Simulation summary

| Formula | Symmetry | System | Method | Result |
|---|---|---|---|---|
| Zr3FeRh2 | P4/mmm, no. 123 | - | PBEsol+DMFT | long-time d-shell moment in the paramagnet (maximum over sites) 0.813 Bohr magnetons; largest instantaneous d-electron local moment 1.870 Bohr magnetons; mass enhancement m*/m 1.585 |
| HfZr4TiSi4 | P4/m | - | DFT (r2SCAN) | average Bader volume per Hf atom 17.7 Å3; average Bader volume per Zr atom 15.6 Å3; average Bader volume per Ti atom 14.2 Å3; average Bader volume per Si atom 21.8 Å3 |
| ScZr2Fe4Ge4 | Immm | - | DFT (r2SCAN) | electric field gradient V_zz at Sc -1.07 ×10²¹ V/m²; Sc quadrupolar asymmetry parameter η_Q 0.20; absolute value of eQV_zz/h at the scandium nucleus 5.70 MHz; highest ν_NQR(Sc) 1.22 MHz; electric field gradient V_zz at Zr -5.36 ×10²¹ V/m²; Zr quadrupolar asymmetry parameter η_Q 0.16 |
| SrGeS2 | Pm, no. 6 | - | DFT (r2SCAN) | 44 component of the elastic stiffness tensor in Voigt notation 34.1 GPa; 55 component of the elastic stiffness tensor in Voigt notation 21.6 GPa; 66 component of the elastic stiffness tensor in Voigt notation 43.9 GPa; 15 component of the elastic stiffness tensor in Voigt notation -7.4 GPa; 25 component of the elastic stiffness tensor in Voigt notation -0.4 GPa; 35 component of the elastic stiffness tensor in Voigt notation -6.7 GPa |
| NaBeAs | P-6m2, no. 187 | - | hybrid DFT (HSE06) | theoretical minimum direct band gap 2.012 eV |
| MgCuAgAu | P4/nmm, no. 129 | - | DFT (r2SCAN) | absolute value of eQV_zz/h at the copper nucleus 2.86 MHz; highest ν_NQR(Cu) 1.43 MHz; electric field gradient V_zz at Ag 1.52 ×10²¹ V/m²; Ag quadrupolar asymmetry parameter η_Q 0.00 |
| LiBaMnO3 | Cmcm, no. 63 | - | r²SCAN+U shifted to the HSE06 gap | n_∞ 1.98; optical permittivity ε_opt 3.93; refractive index at 589 nm 2.03; Δn(λ → ∞) 0.173; birefringence at 589 nm 0.200; Abbe number 28 |
| TiW8 (110) surface | I4/mmm, no. 139 | slab thickness = 20.1 Å | DFT (PBEsol) | surface formation energy 3.51 J m⁻² |